Calculated properties

YGaS3 (Ama2) by r²SCAN and r²SCAN+rVV10 => εs 9.3
CuNb3O8 (P21/c), Nb vacancy, site 4e at 0.25 0.75 0.42, in the growth that favours it most by r²SCAN with HSE06 band edges (remark: further charges may be stable) => defect formation energy E^f for a mid-gap Fermi level -0.40 eV
Cd₂Cl₉CuRb₃ (P-3m1, #164) by r²SCAN+rVV10 => formation energy from the elements -1.66 eV atom⁻¹
AgAlO₄Zn₂ (I-42m, #121) by DFT-r2SCAN (remark: without LO-TO splitting) => top zone-centre optical mode 733 cm^-1
Br₄CaMg (P2/m, #10) by r²SCAN+rVV10 => in-plane electron effective mass 0.36 m₀, electron effective mass for density of states calculations 0.40 m₀, effective density of states for electrons at T = 300 K 6.3e+18 cm^-3, energy separation between the two lowest conduction bands 0.44 eV, effective mass of holes 1.3 m₀, effective hole mass in the layer plane 3.4 m₀
BrI₂K (P6₃/mmc, #194) by DFT-HSE06 => theoretical energy gap 2.57 eV
CaCu₂MgSi₂ (P-3m1, #164) by DFT-r2SCAN => width of the photon-energy range with hyperbolic dispersion 0.00 eV, mean imaginary part of the interband dielectric function from 800 to 2500 nm 18
In(101) grown on CaZn₂P₂(0001) by r²SCAN+rVV10 (remark: this method failed a lab check: work of separation) => separation work 0.73 J m-2
As₂Ba₄Pd (I-42d, #122), (310) facet by r²SCAN+rVV10 (remark: may be polar) => surface energy σ 0.71 J m-2
Nb₆Zn₇ (R-3m, #166), (01-15) facet by DFT-r2SCAN => work function φ 3.96 eV
Ba₂GaTe₅Y (Cmc2₁, #36), (061) facet by r²SCAN+rVV10 (remark: perhaps lowered by a distortion) => surface energy σ 0.59 J m-2
Au₄Ba₃Zn₂ (C2/m, #12) by DFT-r2SCAN => electronic density of states at the Fermi level N(EF) 0.68 per eV per atom
LiCo2Ge (I4/mmm) by HISS => theoretical energy gap 0.00 eV
Co₃F₅O (P-1, #2) by r²SCAN+U => hole effective mass at 3° from the a* axis 6.2 m₀, hole eff. mass (7° from [01−1]) 37 m₀
Ca6RhBi2 (P-62m) by r²SCAN+rVV10 => plasma frequency 1.83 eV, √⟨v_F²⟩ 3.90 ×10⁵ m/s, ρ0 × λ 63.1 ×10⁻¹⁶ Ω m², plasma frequency along the direction where it is lowest 0.97 eV, ωp,max 2.85 eV, resistivity–mean free path product along the best axis 27.5 ×10⁻¹⁶ Ω m²
La2Pt4Zn3Ga (P-4m2) by DFT-r2SCAN (remark: metallic, and in good metals electrons carry most of the heat) => Pugh ratio (K/G) 5.36, longitudinal wave velocity 3.66 km s⁻¹, transverse speed of sound 1.41 km s⁻¹, Debye sound velocity vD 1.60 km s⁻¹, T_Debye 178 K, theoretical minimum κL 0.50 W/(m·K)